Calculations on Bi-site Sn (Sn_Bi) in monoclinic BaBi2B4O10 (space group No. 14) (Wyckoff 4e, x = 0.27, y = 0.65, z = 0.63) with r²SCAN with HSE06 band edges yield a transition level above valence band (+1/0) of 2.14 eV, a transition level below conduction band (+1/0) of 2.56 eV, a transition level above valence band (0/-1) of 2.38 eV and a transition level below conduction band (0/-1) of 2.32 eV.
With HSE06, we obtain for monoclinic C13H12ClN3O3 (space group No. 9) a calculated band gap of 3.30 eV.
Calculations on tetragonal K2HgSnTe4 (space group No. 121) with r²SCAN+rVV10 yield a nearest neighbours (Sn–Te) of 2.78 Å, a nearest neighbours (Hg–Te) of 2.89 Å and a nearest neighbours (K–Te) of 3.61 Å.
Calculations on cubic SrPbAlNbO6 (space group No. 216) with PBEsol (remark: doubtful: the cell and its end members may not have kept one structure) yield an energy of mixing from Sr2AlNbO6 and Pb2AlNbO6 in the Fm-3m structure of -0.862 meV/atom.
Calculations on KAgHfCl6 (space group P-31c) with r²SCAN+rVV10 yield a bulk over shear modulus of 3.63, a longitudinal sound speed of 2.66 km/s, a transverse sound speed of 1.19 km/s, a mean sound speed of 1.35 km/s, a Debye temperature of 131 K and a minimum lattice thermal conductivity of 0.30 W/(m K).
Calculations on the monoclinic Sc3Zn7Ga2(100) surface (space group No. 12) (4.2 Å thick film) with HSEsol (remark: doubtful) yield a density of states within about 0.2 eV of the Fermi level of 0.438 states/eV per atom.
With r²SCAN+rVV10, we obtain for Ag3Sn2Si3P6 (space group I-43m) a density of 4.96 g/cm³, an energy above competing phases of -57 meV/atom and a cohesive energy of 3.90 eV/atom.
With r2SCAN, we obtain for monoclinic FeRh8Pt2 (space group No. 12) a states at the Fermi level per eV per atom of its element (Fe 3d) of 0.50, a states at the Fermi level per eV per atom of its element (Rh 4d) of 1.22 and a states at the Fermi level per eV per atom of its element (Pt 5d) of 0.91.
Calculations on the Ca2Ge(100)/TiO2(100) (P42/mnm) heterointerface with r²SCAN+rVV10 with HSE06 band edges yield a valence offset (film less substrate) of 3.45 eV and a conduction offset (film less substrate) of 0.772 eV.
With r2SCAN, we obtain for Lu3NiGa5 (space group P-62m) a states at the Fermi level per eV per atom of its element (Lu 5d) of 0.38, a states at the Fermi level per eV per atom of its element (Lu 4f) of 0.002, a states at the Fermi level per eV per atom of its element (Ni 3d) of 0.19, a states at the Fermi level per eV per atom of its element (Ga 4s) of 0.013 and a states at the Fermi level per eV per atom of its element (Ga 4p) of 0.12.
Calculations on monoclinic SrCu3SbO5 (space group No. 15) with r2SCAN yield a magnetic moment of 0.00 μB/atom.
Calculations on hexagonal PbTe (space group No. 194) (+0.8% axial strain in the [11-20] direction) with HSE06 yield a lowest optical phonon at the zone centre (negative if imaginary) of -28.45 cm⁻¹.
Calculations on monoclinic CaTcO4Br (space group No. 12) with r²SCAN shifted to the HSE06 gap yield an onset of direct absorption at 1 per μm of 2.83 eV, a calculated onset above band gap of 0.13 eV, an onset of direct absorption at 10 per μm of 3.07 eV, a direct absorption at 589 nm of 0.00 per μm and an efficiency of an ideal solar cell 0.5 μm thick by direct absorption of 6.2 %.
With HSE06, we obtain for tetragonal CsBa2TaNb2O10 (space group No. 123) a calculated least direct gap of 3.78 eV and a calculated band gap with spin-orbit coupling of 3.39 eV.
Calculations on tetragonal La2YMgN (space group No. 123) with r²SCAN+rVV10 yield an absorption of a small sphere in water (400 to 700 nm) of 25 μm²/μm³ and an absorption of a small sphere in water (700 to 1350 nm) of 7.6 μm²/μm³.
Calculations on tetragonal TiFe2Cd (space group No. 123) with PBEsol+DMFT yield a largest lasting moment of a d shell in the paramagnet of 1.316 μB, a largest instantaneous moment of a d shell of 2.115 μB and a mass enhancement of the quasiparticles of 2.857.
With r2SCAN, we obtain for orthorhombic BeSeO3·H2O (space group No. 19) an electrons per atom (filled shells, H 1s) of 0.4, a band centre from the valence band top (filled shells, H 1s) of -7.19 eV, an electrons per atom (filled shells, Se 4p) of 2.1, a band centre from the valence band top (filled shells, Se 4p) of -4.55 eV, an electrons per atom (filled shells, O 2p) of 4.9 and a band centre from the valence band top (filled shells, O 2p) of -3.00 eV.
With r²SCAN+U, we obtain for the (100) surface of Ca2MoO4 (space group Pbca) (ending in O over O and Ca2Mo, from the bulk band edges) a surface electron affinity of 2.55 eV.
With r2SCAN, we obtain for vacancy-mediated P diffusion on the As sublattice in ordered zincblende InGaAs2 (1+ charge state) (remark: this method missed its lab check) a migration barrier (within the (0 0 1) plane) of 2.48 eV.
Calculations on Fm-3m Al(110) on Pnma GdScO3(001) with r²SCAN+rVV10 yield a shortest distance across of 1.78 Å and an interface dipole of 0.789 eV.
With r²SCAN+rVV10, we obtain for PbGaBrCl4 (space group C2/m) an energy above hull of 43 meV/atom, a cohesive energy of 3.14 eV/atom, a density of 3.55 g/cm³ and a formation energy with spin-orbit coupling of -1.259 eV/atom.
With r²SCAN+rVV10, we obtain for TcCl3 (space group C2/m) a mean Bader basin volume (Tc) of 12.9 Å³ and a mean Bader basin volume (Cl) of 24.1 Å³.
With r2SCAN, we obtain for rhombohedral ZnAlAsS (space group No. 160) a band centre from the valence band top (filled shells, As 4p) of -2.26 eV, an electrons per atom (filled shells, S 3p) of 5.1 and a band centre from the valence band top (filled shells, S 3p) of -3.54 eV.
With r2SCAN, we obtain for the trigonal CsPbTlBr6(11-20) surface (space group No. 149) (15.1 Å thick film) a surface electron affinity of 5.20 eV.